DFT results

r²SCAN+rVV10 run on tetragonal ZrRh2SnSb2 in P-4m2, tetragonal finished: cell volume V = 505.2 Å³, number of atoms in the cell = 24
r²SCAN run on Pt3O8 in R-3 finished: cell volume V (hexagonal axes) = 352.1 Å³, number of formula units Z = 3
r²SCAN run on rhombohedral Y2AuSe in R-3m, rhombohedral finished: cell volume V (hexagonal axes, 12 atoms) = 301.3 Å³, volume per atom = 25.11 Å³
r²SCAN run on orthorhombic Pb3ZnSTeSe2 in Amm2, orthorhombic finished: cell volume V (16 atoms) = 480.1 Å³
r²SCAN+rVV10 run on triclinic EuMg3(BF4)8 in P-1, triclinic finished: cell volume V (Z = 1) = 504.2 Å³, volume per atom = 11.46 Å³
r²SCAN run on tetragonal Co6GeSi in P4/mmm, tetragonal finished: cell volume V = 87.92 Å³, number of formula units Z = 1
PET-OMat-S (machine-learned potential) run on rhombohedral KMg2Cd2Sb3 in R-3m, rhombohedral finished: cell volume V (hexagonal axes) = 758.7 Å³, number of formula units Z = 3
r²SCAN+rVV10 run on Cs2CeAt6 in C2/m finished: cell volume V (Z = 2) = 884.7 Å³
PBEsol run on orthorhombic Pd2Pt2Cu in Cmcm, orthorhombic finished: cell volume V (Z = 4) = 281.8 Å³, volume per atom = 14.09 Å³
r²SCAN run on monoclinic Sc4Si2C in C2/m, monoclinic finished: cell volume V = 244.6 Å³, number of atoms in the cell = 14, volume per atom = 17.47 Å³
PBEsol run on tetragonal Hf2VTiO8 in P-4m2, tetragonal finished: cell volume V (Z = 1) = 121.1 Å³
r²SCAN+rVV10 run on Ca8As5Se in I-4 finished: cell volume V = 699.7 Å³, number of formula units Z = 2
r²SCAN run on tetragonal niobium(IV) selenide in P4_2/mnm, tetragonal finished: cell volume V (Z = 2) = 141.0 Å³
r²SCAN run on Zr2N2Te in P42/nmc finished: cell volume V = 196.6 Å³, number of formula units Z = 2
r²SCAN run on Ti6AlSn in P-3m1 finished: cell volume V (Z = 2) = 275.6 Å³
r²SCAN+D4 run on P2NCl7 in C2/c finished: cell volume V = 1104 Å³, number of atoms in the cell = 40, volume per atom = 27.59 Å³